DFT results

Compound; Symmetry; System; Theory; Long-wave refractive index by independent particles; Long-wave birefringence by independent particles
Ga2GeTe; I-42d, #122; gap: HSE06, wavelength: 589, thickness: 500; r²SCAN with independent particles and HSE06's gap, at long wavelengths; 3.57; 0.022